DFT results

## SnGeS₃ [P2₁/c, monoclinic]
LAK results
conventional cell volume (Z = 4): 551.2 Å³

## TiNiAl4 [P-1]
SevenNet-0 (machine-learned potential) results
unit cell volume (24 atoms): 363.8 Å³
volume per atom: 15.16 Å³

## TlCu₂InCl₆ [R3̄, rhombohedral]
HSE06 results
unit cell volume (hexagonal axes, Z = 3): 856.0 Å³
volume per atom: 28.53 Å³

## Ca₁₀Ti₉H₄O₂₆ [Pm, monoclinic]
r²SCANh results
volume of the unit cell: 557.6 Å³
number of formula units Z: 1

## Ti₂Ir₃Ga [C2/m, monoclinic]
PBEsol results
unit cell volume: 172.1 Å³
number of formula units Z: 2

## ZrTiAs [P4/nmm, tetragonal]
PBE results
unit cell volume: 106.7 Å³
number of atoms in the cell: 6
volume per atom: 17.79 Å³

## calcium peroxide [Pa3̄, cubic]
HSE06 results
conventional cell volume: 160.1 Å³
number of atoms in the cell: 12

## hafnium silicate [P6₃mc, hexagonal]
PBEsol results
unit cell volume (12 atoms): 277.3 Å³

## LuPuO₄ [P4/mmm, tetragonal]
r²SCAN+U results
unit-cell volume: 73.02 Å³
number of formula units Z: 1

## TlCuInF6 [Imma]
r2SCAN results
cell volume (Z = 4): 617.0 Å³

## TiW₂O₇ [P1̄, triclinic]
r²SCAN+U+rVV10 results
volume of the unit cell (Z = 2): 225.4 Å³
volume per atom: 11.27 Å³

## Co9Sn4Ge7 [R-3m]
r2SCAN results
cell volume V (hexagonal axes): 982.2 Å³
number of atoms in the cell: 60
volume per atom: 16.37 Å³

## Ti₂WRh [P4/mmm, tetragonal]
OFR2 results
unit-cell volume (Z = 1): 60.35 Å³
volume per atom: 15.09 Å³

## Ta2NbSiC4 [P3m1]
PET-OMAD-S (machine-learned potential) results
cell volume V: 104.5 Å³
number of atoms in the cell: 8

## LaGe2 [Cmmm]
r2SCAN results
unit-cell volume: 145.3 Å³
number of formula units Z: 2

## RhPtCu₂Te₈ [C2/m, monoclinic]
HSE06 results
cell volume V (Z = 2): 608.2 Å³